Calculated properties

At the r2SCAN+rVV10 level, Pt3Nd3Sb4 (I-43d, #220) shows a density of 10.32 g/cm³, an E_hull (compound itself excluded from the hull) of 38 meV per atom and a density of states at the Fermi energy of 0.67 per eV per atom.

According to DFT-r2SCAN, PbTi3 (P63/mmc, #194) has a magnetic moment of 0.0 μB/atom.

At the DFT-PBEsol level, Pb2ZrSnO6 (P4mm) (remark: doubtful) shows a unit-cell edge length c of 8.293 Å.

According to DFT-r2SCAN, LiMn2AgAs2 (P4/nmm) has a volume of 19 Å³ per atom.